DFT results

At the DFT (r2SCAN) level, La₃CuAl₂O₉ (space group P3̄c1) shows a conventional cell volume (Z = 2) of 335.1 Å³ and a volume per atom of 11.17 Å³.
At the PET-OMat-S (machine-learned potential) level, CoNi₂B₃ (space group C2/m) shows a conventional cell volume (Z = 4) of 190.8 Å³.
According to DFT (r2SCAN), LiGaH4 (space group I41/a) has a conventional cell volume of 234.7 Å³ and a number of formula units Z of 4.
At the DFT (r2SCAN) level, alpha-Ge₃N₄ shows a conventional cell volume (28 atoms) of 348.2 Å³ and a volume per atom of 12.43 Å³.